ordered LaMg$_{0.5}$Zn$_{1.5}$Ga$_2$ (#115) | r2SCAN meta-GGA | CIE 1976 lightness: 80 | a*: 3 | b* value: 0.00 | CIELAB chroma: 3
SrLaBiS (#160) | DFT (PBEsol) | E$_f$: -1.51 eV/atom
NbS$_2$ (#187) | r2SCAN+rVV10 | computed bandgap: 0.00 eV [experiment: NbS2 (2H, P63/mmc): band gap = 0 eV (a metal, no gap)]
HgCl (#139), on the r2SCAN+rVV10 structure | CAM-B3LYP | computed bandgap: 5.99 eV [experiment: band gap = 3.5 eV]
Nb$_3$Ga$_2$ (110) surface (#127), outermost layer Nb$_2$Ga$_2$, subsurface Ga | r2SCAN meta-GGA | workfunction: 4.44 eV
SrCa$_3$Mn$_3$TiO$_{12}$ (#38) | r2SCAN+U | highest spin moment in any atom-centred sphere: 2.49 Bohr magnetons
TbBe13 (Fm-3c) | r2SCAN meta-GGA (remark: metallic, and in good metals electrons carry most of the heat) | K/μ: 0.86 | longitudinal wave speed c$_L$: 9.17 km s⁻¹ | transverse sound velocity: 6.19 km s⁻¹ | average sound velocity: 6.75 km s⁻¹ | characteristic Debye temperature Θ: 950 K | κ$_{min}$: 2.7 W/m·K
ordered Sc$_2$Se$_{0.5}$S$_{2.5}$ (#12) | r2SCAN+SOC (remark: The undoped crystal's own electrons and holes change the coefficient by 10 μV/K or more up to 10¹⁹ per cm³ at 600 K and up to 10²⁰ at 900 K, and the second set's often at heavier doping and lower temperature too. Those values, of which some even have their sign reversed, hang on the gap, and on giving electrons and holes the same relaxation time. r2SCAN usually makes a gap too narrow. HSE06 gives these bands a gap of 0.95 eV) | intrinsic Seebeck coefficient along the least conductive principal axis at 300 K: 826 uV/K | intrinsic Seebeck coefficient along the least conductive principal axis at 600 K: 545 uV/K | intrinsic Seebeck coefficient along the least conductive principal axis at 900 K: 450 uV/K
SrCu2Ag (R3m) | r2SCAN meta-GGA | EFG V$_{zz}$ (Sr): -5.75 ×10²¹ V/m² | Sr-site field-gradient asymmetry parameter: 0.00 | abs(C$_Q$) for Sr: 42.4 MHz | highest NQR transition frequency for Sr: 7.06 MHz | EFG V$_{zz}$ (Ag): 9.98 ×10²¹ V/m² | Ag-site field-gradient asymmetry parameter: 0.00
Sr$_5$PbS$_6$ (#12) | r2SCAN+rVV10 | energy above the convex hull: 6 meV/atom | atomisation energy per atom: 4.79 eV/atom | mass density: 4.28 g/cm³ | SOC-corrected formation energy: -2.163 eV/atom
Ca$_2$Zr$_3$O$_8$ (#12), interstitial H atom (H$_{\mathrm{i}}$), in the growth that favours it most | r2SCAN with HSE06 band edges | energy of formation for net charge +1 with the electron chemical potential at the VBM: -2.60 eV | energy of formation for net charge -1 with the electron chemical potential at the VBM: 5.95 eV
Pd$_7$AuGe$_2$ (#139) | r2SCAN meta-GGA | ρλ along the worst axis: 15.1 ×10⁻¹⁶ Ω m²
Sr4PbCl10 (I4/m) | r2SCAN+rVV10 | DOS effective mass m$_d$* of the conduction band: 4.8 m0 | conduction band effective density of states N$_c$ at 300 K: 2.6e+20 cm⁻³ | energy separation to the next conduction band: 0.00 eV | m$_h$: 2.9 m0 | valence-band density-of-states effective mass: 4.5 m0 | effective DOS N$_v$ (T = 300 K): 2.4e+20 cm⁻³
C$_6$H$_{12}$N$_2$O$_2$S (#2) | r2SCAN+rVV10 | EFG V$_{zz}$ (S): 21.8 ×10²¹ V/m² | S-site field-gradient asymmetry parameter: 0.46 | abs(C$_Q$) for S: 36.5 MHz | highest NQR transition frequency for S: 18.9 MHz
Sr$_4$InSn$_3$ (#25) | r2SCAN meta-GGA | Sn 5p orbital occupancy per atom: 3.6 | occupied Sn 5p band centre relative to E$_F$: -1.91 eV
Sr$_2$CaSbO$_6$ (#12) | r2SCAN meta-GGA | total magnetic moment per atom: 0.10 Bohr magnetons per atom
AgGaGeSe$_4$ (#82) | r2SCAN+SOC | undoped electrical conductivity over relaxation time along the a axis at 900 K: 0.00048 ×10¹⁸ per Ω m s | undoped electrical conductivity over relaxation time along the c axis at 900 K: 0.00033 ×10¹⁸ per Ω m s
Pd$_2$InSb (001) surface (#14), 12.3 Å film | DFT (PBEsol) | surface energy σ: 1.31 J/m^2
β-Si$_3$N$_4$ (#176), H-Ti pair (H$_{\mathrm{i}}$–Ti$_{\mathrm{Si}}$) | HSE06 hybrid DFT | pair binding energy for Ti$_{\mathrm{Si}}^{0}$ + H$_{\mathrm{i}}^{+}$ → (Ti$_{\mathrm{Si}}$-H$_{\mathrm{i}}$)$^{+}$ (> 0 is attractive): 0.07 eV | pair binding energy for Ti$_{\mathrm{Si}}^{-}$ + H$_{\mathrm{i}}^{+}$ → (Ti$_{\mathrm{Si}}$-H$_{\mathrm{i}}$)$^{0}$ (> 0 is attractive): 0.90 eV | pair binding energy for Ti$_{\mathrm{Si}}^{0}$ + H$_{\mathrm{i}}^{-}$ → (Ti$_{\mathrm{Si}}$-H$_{\mathrm{i}}$)$^{-}$ (> 0 is attractive): 0.96 eV | pair binding energy for Ti$_{\mathrm{Si}}^{-}$ + H$_{\mathrm{i}}^{-}$ → (Ti$_{\mathrm{Si}}$-H$_{\mathrm{i}}$)$^{2-}$ (> 0 is attractive): -0.02 eV
cristobalite-type BPO4 (I-4), Ge on B's site | r2SCAN with HSE06 band edges (remark: further charges may be stable) | emission FWHM at 300 K for hole capture in charge state 0: 1.00 eV
6H-BaRuO3 (P63/mmc), at 300 K | r2SCAN meta-GGA | median free path of the heat carriers: 17 nm | median group speed of heat-conducting phonon modes: 2.7 km s⁻¹ | median τ$_{ph}$ (heat carriers): 6.1 ps
Li$_2$DySbS$_4$ (#10) | r2SCAN meta-GGA (remark: 4f levels left out) | energy above the convex hull: 30 meV/atom | mass density: 4.33 g/cm³ | SOC-corrected formation energy: -1.421 eV/atom
SrRhZn$_3$ (#12) | r2SCAN meta-GGA | Rh–Zn nearest-neighbor distance: 2.44 Å | Zn–Zn nearest-neighbor distance: 2.52 Å | Sr–Zn nearest-neighbor distance: 3.06 Å
V$_3$B (#63) | r2SCAN meta-GGA | modulus of elasticity in shear: 88 GPa | Young's modulus E: 234 GPa
ordered WS$_{0.5}$SeTe$_{0.5}$ (#156), neutral Se vacancy (V$_{\mathrm{Se}}$) (site 1 of 2), 24-atom cell | mBEEF | computed largest energy gap near the Fermi level: 0.422 eV | computed gap between the highest occupied and lowest unoccupied levels: 0.422 eV
Zn$_3$SbTe$_2$ (#156) | r2SCAN+rVV10 | total magnetic moment per atom: 0.00 Bohr magnetons per atom
KNpSnCl$_6$ (#163) | r2SCAN+rVV10 | mean atomic volume: 32.3 A^3/atom
LaRhSiN (#129) | r2SCAN meta-GGA | mean atomic volume: 16.4 A^3/atom
Al$_2$B$_2$P$_3$As (#156), +3% shear strain between [0001] and [11-20] | PET-OMat-S (machine-learned potential) | lowest q = 0 optical phonon frequency ν$_{opt}$ (minus sign if imaginary): 63.08 cm-1
Fe$_2$Ag$_3$Ge (#194) | PBEsol+DMFT | long-time d-shell moment in the paramagnet (maximum over sites): 2.851 Bohr magnetons | maximum instantaneous local moment of a d shell: 2.919 Bohr magnetons
Li4VF7 (F-43m) | r2SCAN+U shifted to the HSE06 gap | direct-transition absorption onset at α = 10 × 10⁴ cm⁻¹: 7.73 eV | direct optical absorption coefficient α at λ = 589 nm: 0.00 per μm | ideal solar cell efficiency for a 0.5 μm thick absorber with direct absorption only: 0.1 %
Gd$_3$WO$_6$Cl$_3$ (#176), at 600 K | r2SCAN meta-GGA | median group velocity v$_g$ of the heat carriers in the direction of maximum thermal conductivity: 2.1 km s⁻¹ | τ$_{median}$ of heat carriers along the axis of largest κ: 1.5 ps